| crystal | space group | method | result |
|---|---|---|---|
| NaTlI$_2$ | R3m | r2SCAN | unit cell volume (hexagonal axes, 12 atoms) 472.7 Å³ |
| La$_2$PdZnAs$_2$O$_2$ | P$\bar{4}$m2 | MACE-MPA-0 (machine-learned potential) | cell volume V 147.6 Å³; number of formula units Z 1 |
| NaInCu$_2$O$_4$ | Amm2 | PBE+D3 | volume of the unit cell 193.2 Å³; number of atoms in the cell 16 |
| LiSnNO | Pca2$_1$ | PBEsol | volume of the unit cell (Z = 4) 207.1 Å³ |
| Au$_2$AgSi | R$\bar{3}$m | PBEsol | unit-cell volume (hexagonal axes, Z = 3) 197.5 Å³ |
| TaPd$_3$ | Pmmn | PBEsol | cell volume 119.6 Å³; number of atoms in the cell 8 |
| Fr$_2$NaLi$_3$P$_2$ | Pm | PET-MAD-S 1.6 (machine-learned potential) | cell volume V (8 atoms) 217.8 Å³; volume per atom 27.23 Å³ |
| Y$_2$Co$_4$AlGa$_3$ | Amm2 | r2SCAN | volume of the unit cell 318.3 Å³; number of formula units Z 2; volume per atom 15.92 Å³ |